DFT results

Crystal & Space group & Functional & Result \\
\hline
Nd2Pd2Pb & P4/mbm & r²SCAN & unit cell volume 241.5 Å³; number of atoms in the cell 10; volume per atom 24.15 Å³ \\
Ag2ZnSnS3Te & Cm & WC & unit cell volume 385.5 Å³; number of atoms in the cell 16 \\
CdSc2O4 & Pnma & r²SCAN & unit cell volume 326.8 Å³; number of atoms in the cell 28 \\
RhIr & C2/m & r²SCAN & unit cell volume 111.6 Å³; number of formula units Z 4 \\
rock-salt strontium monoxide & Fm-3m & r²SCAN & unit cell volume 137.4 Å³; number of formula units Z 4 \\
HgMoN2 & P63mc & HSE & unit cell volume (Z = 2) 97.03 Å³; volume per atom 12.13 Å³ \\
LaBi3 & Pm-3m & MACE-MPA-0 (machine-learned potential) & unit cell volume (4 atoms) 126.1 Å³ \\
Ba4PtO & C2/c & r²SCAN+rVV10 & unit cell volume (24 atoms) 980.4 Å³ \\
TiNb5In2 & I4/mmm & PET-OMAD-S (machine-learned potential) & unit cell volume 291.8 Å³; number of formula units Z 2; volume per atom 18.24 Å³ \\
tricobalt phosphide & I-4 & r²SCAN & unit cell volume 340.5 Å³; number of formula units Z 8 \\
CaPd9In2 & P4/mmm & r²SCAN & unit cell volume (12 atoms) 196.4 Å³ \\
Hg5ZnSe5Te & P3 & PET-OMat-S (machine-learned potential) & unit cell volume 365.4 Å³; number of atoms in the cell 12 \\
TlIn2F7 & Imm2 & r²SCAN+rVV10 & unit cell volume (Z = 4) 589.6 Å³; volume per atom 14.74 Å³ \\
Nb3WO8 & P2/m & SevenNet-l3i5 (machine-learned potential) & unit cell volume (12 atoms) 147.9 Å³ \\
SrCaHf2O6 & P4/mmm & GGA-PBEsol & unit cell volume 135.7 Å³; number of formula units Z 1 \\
Hf2NbAl & Cmcm & r²SCAN & unit cell volume 308.6 Å³; number of formula units Z 4 \\
Sc2AsPS8 & P1 & HSE06+D3(BJ) & unit cell volume (12 atoms) 253.5 Å³ \\
FeRh4Si2 & R-3m & r²SCAN & unit cell volume (hexagonal axes, Z = 3) 286.2 Å³ \\
InAl3BAs5 & R3m & r²SCAN+D3(BJ)-ATM & unit cell volume (hexagonal axes, 30 atoms) 658.4 Å³; volume per atom 21.95 Å³ \\
Au4Ag3 & I4/mmm & GGA-PBEsol & unit cell volume (Z = 2) 235.4 Å³ \\
Mg2BeS3 & Cc & GGA-PBEsol & unit cell volume (Z = 4) 464.9 Å³ \\
Rb5AuO2Te & P4/mmm & GGA-PBEsol & unit cell volume 297.1 Å³; number of atoms in the cell 9 \\
Ta2RuN3 & P3 & MACE-MPA-0 (machine-learned potential) & unit cell volume 132.0 Å³; number of formula units Z 2 \\
Sr2BiI & R-3m & PET-OMat-S (machine-learned potential) & unit cell volume (hexagonal axes) 506.5 Å³; number of atoms in the cell 12 \\
ScZnPO & R-3m & r²SCAN & unit cell volume (hexagonal axes, 24 atoms) 351.8 Å³ \\
AcCdInO4 & Pnma & r²SCAN & unit cell volume (Z = 4) 420.0 Å³ \\
Li2ScYS4 & C2/m & MS2 & unit cell volume (16 atoms) 304.2 Å³ \\
Pb2Zn5S4Se3 & R3m & GGA-PBEsol & unit cell volume (hexagonal axes, 42 atoms) 1007 Å³ \\
lanthanum monogermanide & Pnma & r²SCAN & unit cell volume (Z = 4) 216.0 Å³ \\
tavorite iron(III) sulfate fluoride & C2/c & HSE & unit cell volume 339.6 Å³; number of atoms in the cell 28 \\
C54-titanium disilicide & - & vdW-DF2 & unit cell volume 362.2 Å³; number of atoms in the cell 24 \\
CsNaPdH2 & R3m & r²SCAN & unit cell volume (hexagonal axes) 392.5 Å³; number of formula units Z 3; volume per atom 26.17 Å³ \\